First-principles data

Compound  Symmetry  Method  Remark  Result
Zr3Sc3Ru2Pd4  I4/mmm  rVV10  -  volume of the unit cell 439.7 Å³; number of atoms in the cell 24
orthorhombic perovskite barium metaplumbate  -  PET-OMat-S (machine-learned potential)  -  volume of the unit cell (20 atoms) 329.9 Å³; volume per atom 16.50 Å³
Mg4CdZnO6  P2/m  DFT (LDA)  -  volume of the unit cell (Z = 1) 116.6 Å³
barium cadmium hydride (Ba2CdH6)  I4/mmm  DFT-PBEsol  -  volume of the unit cell 255.0 Å³; number of formula units Z 2; volume per atom 14.17 Å³
Mg2AsN3  Cmc2_1  DFT-HSE06  -  volume of the unit cell (24 atoms) 286.1 Å³; volume per atom 11.92 Å³
MgZnSSe  I212121  PBE+D3(BJ)  doubtful: the cell isn't fully relaxed  volume of the unit cell (16 atoms) 365.3 Å³
W3Cr3C2N4  P3m1  DFT-PBEsol  -  volume of the unit cell 111.3 Å³; number of formula units Z 1; volume per atom 9.278 Å³
zinc aluminum oxide (Zn2Al2O5)  Ima2  SevenNet-l3i5 (machine-learned potential)  -  volume of the unit cell 366.6 Å³; number of formula units Z 4
PdH  Fm-3m  RPBE  -  volume of the unit cell (Z = 4) 72.16 Å³; volume per atom 9.020 Å³
zirconium indium carbide (Zr4InC2)  R-3m  DFT-r2SCAN  -  volume of the unit cell (hexagonal axes, 21 atoms) 376.7 Å³
Mg-Pd-Ag-In compound MgPdAgIn  F-43m  DFT-r2SCAN  -  volume of the unit cell 280.8 Å³; number of atoms in the cell 16; volume per atom 17.55 Å³
1T-palladium ditelluride  -  r²SCAN+rVV10  -  volume of the unit cell (Z = 1) 73.41 Å³